First-principles data

## CdZn2O3 (Cc, #9)
HSE06 results
calculated least direct gap: 1.72 eV

## yttrium orthocobaltite (Pnma, #62), interstitial Co (Co_i), in equilibrium with the phases into which the crystal would decompose
r2SCAN with HSE06 band edges results
remark: further charges may be stable
formation energy with Fermi level at valence band top (charge +1): 3.24 eV

## LiFeF4 (I-4)
HSE06 results
remark: without LO-TO splitting
highest zone-center phonon: 640 cm⁻¹

## PuOI (P4/nmm, #129)
r2SCAN+rVV10 results
energy above hull: 0.0 meV/atom
cohesive energy: 5.38 eV/atom
density: 8.64 g/cm³
formation energy with spin-orbit coupling: -2.688 eV/atom
observed: density = 8.46 g/cm³ (tetragonal, PbFCl type)

## Cu3BiS4 (I-42m, #121)
PET-MAD-S 1.6 (machine-learned potential) results
lowest optical phonon at the zone centre (negative if imaginary): 67.48 cm⁻¹

## Fe4Ru5Rh3Sn4 (P-43m, #215)
r2SCAN results
calculated band gap: 0.00 eV

## AlSnIrO6 (P-31c, #163)
r2SCAN + SOC results
orbital moments (spins along c, Ir): 0.151 μB
orbital moments (spins along [1 −1 0], Ir): 0.212 μB

## Te2SO7 (Pmn21, #31)
r2SCAN+rVV10 and r2SCAN results
electron Frohlich coupling: 3.02
electron polaron binding: 162 meV
electron polaron mass: 1.6 m_e
hole Frohlich coupling: 4.86
hole polaron binding: 272 meV
hole polaron mass: 9.6 m_e

## BaRhPuS3 (Cmcm)
r2SCAN results
plasma frequency: 1.85 eV
rms Fermi velocity: 3.45 ×10⁵ m/s
resistivity times mean free path: 51.3 ×10⁻¹⁶ Ω m²
lowest plasma frequency: 0.26 eV
highest plasma frequency: 3.06 eV
resistivity times mean free path along best axis: 19.4 ×10⁻¹⁶ Ω m²

## quadruple perovskite LaMn3Cr4O12
r2SCAN+U results
volume: 10.2 Å³ per atom

## Tl2Sn2S3 (C2/c, #15), Ga at the Sn position (Ga_Sn), 1 in 8
LDA results
calculated widest gap near the Fermi level: 0.617 eV
calculated gap between filled and empty levels: 0.000 eV

## Zr2IrCo (R-3m, #166), on the lattice of Ti2IrCo
OFR2 results
calculated band gap: 0.00 eV

## Zr3IrGa3Ge2 (P-62m, #189)
r2SCAN results
formation energy: -0.67 eV per atom

## CaNi (R-3m, #166)
r2SCAN+rVV10 results
field gradient Vzz (Ca): -1.03 ×10²¹ V/m²
field gradient's asymmetry (Ca): 0.00
quadrupole coupling size (Ca): 1.02 MHz
highest NQR line (Ca): 0.218 MHz
field gradient Vzz (Ni): -4.21 ×10²¹ V/m²
field gradient's asymmetry (Ni): 0.00

## Zn3WO5 (P1, #1)
r2SCAN results
volume: 12.0 Å³ per atom

## ordered Zr0.5Ti0.5CoIrZn (P-4m2, #115)
r2SCAN results
field gradient Vzz (Ti): 0.25 ×10²¹ V/m²
field gradient's asymmetry (Ti): 0.64
quadrupole coupling size (Ti): 1.46 MHz
highest NQR line (Ti): 0.300 MHz

## AgLiIn2Se4 (I-4, #82)
SOGGA results
volume: 26.3 Å³ per atom

## C6H2O2Br4 (P21/c, #14)
r2SCAN+rVV10 results
electron effective mass: 0.97 electron masses

## VSF3 (P21/c, #14)
r2SCAN+U results
electron mass (along a): 5.6 m_e
electron mass (along b): 17 m_e

## Tl3TeS3 (C2/m)
r2SCAN+rVV10 results
plasma frequency: 0.45 eV
rms Fermi velocity: 1.77 ×10⁵ m/s
resistivity times mean free path: 455 ×10⁻¹⁶ Ω m²
lowest plasma frequency: 0.26 eV
highest plasma frequency: 0.57 eV
resistivity times mean free path along best axis: 311 ×10⁻¹⁶ Ω m²

## Sr2AgAu3Sb4 (P-4m2, #115)
r2SCAN+rVV10 results
mean Bader basin volume (Sr): 20.5 Å³
mean Bader basin volume (Ag): 21.5 Å³
mean Bader basin volume (Au): 27.1 Å³
mean Bader basin volume (Sb): 27.7 Å³

## Na3Mn2ZrTe6 (C2/m, #12)
HSE06 results
calculated band gap: 0.00 eV

## cubic spinel zinc thioindate, hole transport
r2SCAN + SOC results
highest power factor over relaxation time (300 K): 38 ×10¹⁰ W/(m K² s)
highest power factor over relaxation time (600 K): 56 ×10¹⁰ W/(m K² s)
highest power factor over relaxation time (900 K): 65 ×10¹⁰ W/(m K² s)

## CrTiF5 (C2/m, #12)
r2SCAN+U results
density: 3.20 g/cm³

## C5H5CdIN6O (P21/c, #14)
r2SCAN+rVV10 results
energy above hull: 234 meV/atom
cohesive energy: 4.58 eV/atom
density: 2.52 g/cm³
formation energy with spin-orbit coupling: -0.122 eV/atom

## Co3Ga3Ge (R-3m, #166)
r2SCAN results
log moment slope with log volume: 2.15
hydrostatic bulk modulus: 163 GPa

## Ba3SiO (Imma, #74), hole transport
r2SCAN + SOC results
remark: The undoped crystal's own electrons and holes change the coefficient by 10 μV/K or more up to 10¹⁸ per cm³ at 300 K, up to 10¹⁹ at 600 K and up to 10²⁰ at 900 K, and the second set's often at heavier doping and lower temperature too. Those values hang on the gap, and on giving electrons and holes the same relaxation time. r2SCAN usually makes a gap too narrow. HSE06 gives these bands a gap of 0.34 eV
Seebeck coefficient at 600 K (doping 1e+18 per cm³): 47 μV/K
Seebeck coefficient at 600 K (doping 1e+19 per cm³): 240 μV/K
Seebeck coefficient at 600 K (doping 1e+20 per cm³): 184 μV/K
Seebeck coefficient at 600 K (doping 1e+21 per cm³): 97 μV/K

## BaSr8Au4 (C2/m, #12)
r2SCAN results
mean Bader basin volume (Ba): 65.2 Å³
mean Bader basin volume (Sr): 33.8 Å³
mean Bader basin volume (Au): 59.4 Å³

## CaPdCd (Pnma, #62)
r2SCAN results
highest phonon energy: 23 meV

## rhombohedral graphite (C) (R-3m), at 1.5 GPa
optPBE-vdW results
lowest optical phonon at the zone centre (negative if imaginary): 851.1 cm⁻¹

## CaAgRhH6 (F-43m), Ir substituting for Rh, 1 in 4
SCAN results
calculated widest gap near the Fermi level: 2.482 eV
calculated gap between filled and empty levels: 2.482 eV

## Y2Pd5Au (Pbam, #55)
r2SCAN results
absorption of a small sphere in water (400 to 700 nm): 9.2 μm²/μm³
absorption of a small sphere in water (700 to 1350 nm): 2.6 μm²/μm³